Simulation summary

Lu4S in R-3m was studied in HSE06, where its cell volume per atom equals 27 Å³ per atom. Within rev-vdW-DF2, Sn4Ge3Pb3 in R3m is found to have a cell volume per atom of 35 Å³ per atom. Within HSE06, eta-Ti3N2 in R-3m is found to have a cell volume per atom of 11 Å³ per atom. Ni<sub>3</sub>Hf<sub>5</sub> in P4/mmm was studied in r²SCAN-L, where its cell volume per atom equals 17 Å³ per atom. Within r²SCAN, LiSi<sub>2</sub>N<sub>3</sub> in Imm2 is found to have a cell volume per atom of 10 Å³ per atom. CaSnTe2 in P4/mmm was studied in LDA, where its cell volume per atom equals 31 Å³ per atom. Within r²SCAN+rVV10, Al<sub>4</sub>GeSb<sub>2</sub>Se in I-42m is found to have a cell volume per atom of 26 Å³ per atom. Ga<sub>2</sub>Ni<sub>3</sub>Tm in P6/mmm was studied in r²SCAN, where its cell volume per atom equals 14 Å³ per atom. ZnPdRh2O6 in Cmmm was studied in r²SCAN, where its cell volume per atom equals 11 Å³ per atom. Within r²SCAN, Zn<sub>5</sub>AgIr<sub>2</sub>Mg<sub>2</sub> in P4/mbm is found to have a cell volume per atom of 16 Å³ per atom. AlGa<sub>3</sub>Ca<sub>2</sub> in Cm was studied in r²SCAN, where its cell volume per atom equals 21 Å³ per atom. Within r²SCAN, Pd<sub>6</sub>Ca<sub>2</sub>C in Fm-3m is found to have a cell volume per atom of 16 Å³ per atom.